{"formula": "PtIr2O6", "sg": "P21/c, no. 14", "xc": "DFT (r2SCAN)", "conventional cell volume (Z = 2) [Å³]": 192.4}
{"formula": "NbZr2Al3N6", "sg": "P3m1", "xc": "DFT (PBE)", "unit cell volume [Å³]": 122.4, "number of formula units Z": 1}
{"formula": "HfZrTi2Ge2Si6", "sg": "C2, no. 5", "xc": "PET-OMat-S (machine-learned potential)", "unit cell volume [Å³]": 380.8, "number of atoms in the cell": 24}
{"formula": "V12PbAs3", "sg": "Fm-3, no. 202", "xc": "DFT (PBEsol)", "volume of the conventional unit cell [Å³]": 862.7, "number of formula units Z": 4}
{"formula": "α-scandium", "xc": "DFT (r2SCAN)", "volume of the unit cell [Å³]": 49.90, "number of atoms in the cell": 2}
{"formula": "Cs2Pt2In", "sg": "R-3m, no. 166", "xc": "r2SCAN+rVV10", "cell volume V (hexagonal axes, 15 atoms) [Å³]": 636.6}
{"formula": "MgIr6", "sg": "R-3, no. 148", "xc": "DFT (r2SCAN)", "conventional cell volume (hexagonal axes) [Å³]": 302.4, "number of formula units Z": 3}
{"formula": "B4 zinc monoxide", "xc": "vdW-DF-cx", "cell volume V [Å³]": 47.52, "number of atoms in the cell": 4, "volume per atom [Å³]": 11.88}
{"formula": "Fe2HgN2O8", "sg": "Fddd, no. 70", "xc": "PBE+U", "cell volume [Å³]": 1193, "number of formula units Z": 8}
{"formula": "C11H12N6O3", "sg": "Cc, no. 9", "xc": "r2SCAN+rVV10", "cell volume V [Å³]": 1164, "number of atoms in the cell": 128}
{"formula": "germanium(II) selenide (GeSe)", "sg": "P63/mmc, no. 194", "xc": "DFT (LDA)", "unit cell volume [Å³]": 85.75, "number of formula units Z": 2}
{"formula": "LiPoO2Br", "sg": "P21/m, no. 11", "xc": "PET-MAD-S 1.6 (machine-learned potential)", "unit cell volume (10 atoms) [Å³]": 187.1}
{"formula": "β-lithium aluminide", "xc": "DFT (r2SCAN)", "cell volume (16 atoms) [Å³]": 255.2}
{"formula": "CsPd3Te2", "sg": "R-3m, no. 166", "xc": "r2SCAN+rVV10", "conventional cell volume (hexagonal axes) [Å³]": 632.2, "number of atoms in the cell": 18}
{"formula": "Ir3Ru", "sg": "Pm-3m, no. 221", "xc": "N12", "unit cell volume [Å³]": 55.70, "number of formula units Z": 1}
{"formula": "MoReS4", "sg": "C2/m", "xc": "DFT (LDA)", "unit cell volume (Z = 4) [Å³]": 397.5}
{"formula": "CdZnTeSe", "sg": "R3m, no. 160", "xc": "r2SCAN+rVV10", "volume of the conventional unit cell (hexagonal axes) [Å³]": 339.0, "number of formula units Z": 3, "volume per atom [Å³]": 28.25}
{"formula": "Ba16NiGe16Si15", "sg": "R3, no. 146", "xc": "DFT (r2SCAN)", "volume of the conventional unit cell (hexagonal axes) [Å³]": 3812, "number of formula units Z": 3}
{"formula": "LaCuSi3", "sg": "Cmmm, no. 65", "xc": "DFT (r2SCAN)", "unit cell volume [Å³]": 370.0, "number of formula units Z": 4}
{"formula": "lanthanum hexaboride (LaB6)", "sg": "Pm-3m, no. 221", "xc": "DFT (r2SCAN)", "unit-cell volume [Å³]": 71.61, "number of formula units Z": 1}
{"formula": "Ir3Rh", "sg": "Pm-3m, no. 221", "xc": "DFT (r2SCAN)", "unit-cell volume [Å³]": 56.28, "number of formula units Z": 1}
{"formula": "rock-salt YS", "sg": "Fm-3m", "xc": "DFT (r2SCAN)", "cell volume [Å³]": 168.8, "number of formula units Z": 4, "volume per atom [Å³]": 21.10}
{"formula": "ordered Mg0.75Zn0.25O", "sg": "C2/m, no. 12", "xc": "MACE-MPA-0+D3(BJ) (machine-learned potential)", "cell volume [Å³]": 151.5, "number of atoms in the cell": 16, "volume per atom [Å³]": 9.466}
{"formula": "CoCr2Se4", "sg": "C2/m, no. 12", "xc": "DFT (PBEsol)", "unit cell volume (Z = 2) [Å³]": 240.7}